Simulation summary

PBEsol+DMFT predicts that InAl2Co6Hf3 [Immm] has a Sommerfeld coefficient γ of 75.43 mJ/(mol K²). PBEsol+DMFT predicts that V2TaCN2 [Cm] (cell parameters taken from TaNb2CN2) has a Sommerfeld coefficient γ of 16.182 mJ/(mol K²). r²SCAN predicts that Al5RhTi [P4/mmm] has an energy above the hull (EAH) of 23 meV atom⁻¹, a cohesive energy per atom of 4.62 eV/atom, a density of states at the Fermi energy of 0.36 per eV per atom, a band value of the electronic specific heat coefficient of 5.88 mJ/(mol K²) and a ρ of 4.24 g cm⁻³. r²SCAN predicts that beta-AuTi3 has an energy above the hull (EAH) of 0.0 meV atom⁻¹, a cohesive energy per atom of 4.76 eV/atom, a density of states at the Fermi energy of 0.85 per eV per atom, a band value of the electronic specific heat coefficient of 7.96 mJ/(mol K²), a ρ of 8.61 g cm⁻³ and a formation energy with SOC of -0.424 eV/atom. r²SCAN predicts that Ir2La3Ge4 [C2/m] has an energy above the hull (EAH) of 16 meV atom⁻¹, a cohesive energy per atom of 5.54 eV/atom, a density of states at the Fermi energy of 0.58 per eV per atom, a band value of the electronic specific heat coefficient of 12.33 mJ/(mol K²), a ρ of 8.76 g cm⁻³ and a formation energy with SOC of -0.919 eV/atom. r²SCAN gives Zn4Cu2Ca3 [C2/m] an energy above the hull (EAH) of 46 meV atom⁻¹, a cohesive energy per atom of 2.42 eV/atom, a density of states at the Fermi energy of 0.55 per eV per atom, a band value of the electronic specific heat coefficient of 11.79 mJ/(mol K²) and a ρ of 4.57 g cm⁻³. r²SCAN gives Na3B3O7H2 [Pnma] a C_v(50 K) of 30 J/(mol K), a C_v(100 K) of 92 J/(mol K), a C_v(200 K) of 166 J/(mol K), a C_v(298 K) of 214 J/(mol K), a C_v(600 K) of 296 J/(mol K) and a C_v(1000 K) of 333 J/(mol K). r2SCAN+rVV10 predicts that ZnNiSr2 [R3m] has an energy above the hull (EAH) of 7 meV atom⁻¹, a cohesive energy per atom of 2.75 eV/atom, a density of states at the Fermi energy of 0.62 per eV per atom, a band value of the electronic specific heat coefficient of 5.88 mJ/(mol K²) and a ρ of 4.04 g cm⁻³. r2SCAN, harmonic predicts that cotunnite-type CaF2 has a first phonon band gap edge ratio from r2SCAN (upper/lower, 1 when there is no gap) of 1, a r2SCAN-calculated energy of zero-point motion of 47.5 meV atom⁻¹ and a phonon entropy at 298 K calculated with r2SCAN of 70.8 J/(mol K). In the lab, CaF2 (Fm-3m) shows a standard entropy of 68.5 J/(mol K) (298 K). r²SCAN gives VGeAs [P4/nmm] an energy above the hull (EAH) of 164 meV atom⁻¹, a cohesive energy per atom of 4.08 eV/atom, a density of states at the Fermi energy of 0.27 per eV per atom, a band value of the electronic specific heat coefficient of 1.92 mJ/(mol K²) and a ρ of 7.23 g cm⁻³. r²SCAN predicts that Zn3Pd4Zr [R-3m] has an energy above the hull (EAH) of 39 meV atom⁻¹, a cohesive energy per atom of 3.92 eV/atom, a density of states at the Fermi energy of 0.42 per eV per atom, a band value of the electronic specific heat coefficient of 7.92 mJ/(mol K²) and a ρ of 9.78 g cm⁻³. r²SCAN gives Ga2Pt3Ba [P6/mmm] an energy above the hull (EAH) of 0.0 meV atom⁻¹, a cohesive energy per atom of 5.02 eV/atom, a density of states at the Fermi energy of 0.27 per eV per atom, a band value of the electronic specific heat coefficient of 3.90 mJ/(mol K²), a ρ of 12.47 g cm⁻³ and a formation energy with SOC of -0.861 eV/atom.